Calculated properties

## orthorhombic SnInAgZr (space group Pmmm, orthorhombic)
r²SCAN+SOC results
electronic DOS in a window of about ±0.2 eV centered on the Fermi energy: 0.345 states/eV per atom
average electron speed at the Fermi level: 6.426 10⁵ m/s

## rhombohedral Au4CuMg2La (space group R-3m, rhombohedral)
r²SCAN results
avg. Bader charge (La): 1.69 e
avg. Bader charge (Mg): 1.59 e
avg. Bader charge (Cu): 0.21 e
avg. Bader charge (Au): -1.27 e

## triclinic FeCdCl14 (space group P1, triclinic)
r²SCAN+rVV10 results
avg. Bader charge (Cd): 1.19 e
avg. Bader charge (Fe): 1.54 e
avg. Bader charge (Cl): -0.19 e

## CsOH·3H2O (space group P21/c), (10-1) surface, ending in H over CsH
r²SCAN+rVV10 results
vertical relaxation of surface hydrogen (negative towards the centre of the slab): 0.28 angstrom

## Ca2WN3 (space group P-1)
r²SCAN results
rms vibrational amplitude of calcium along a single axis at T = 0 K: 0.050 angstrom
rms vibrational amplitude of tungsten along a single axis at T = 0 K: 0.029 angstrom
rms vibrational amplitude of nitrogen along a single axis at T = 0 K: 0.062 angstrom

## monoclinic NiTeSe4 (space group C2/m, monoclinic)
r²SCAN+rVV10 results
magnitude of m_s(Ni) with SOC: 0.30 Bohr magnetons
net μ_spin (SOC): 0.28 μB per formula unit

## tetragonal Ga2CuAsTe2 (space group I-4m2, tetragonal), tellurium-on-arsenic antisite (Te_As), in the growth that favours it most
r²SCAN+rVV10 with HSE06 band edges results
E_form at the VBM (q = +1): 0.14 eV
E_form at the VBM (q = 0): 1.07 eV
E_form at the VBM (q = -1): 2.71 eV

## monoclinic Bi4Al2Ba3 (space group C2/c, monoclinic)
HSE06 results
magnetic moment: 0.0 Bohr magnetons per atom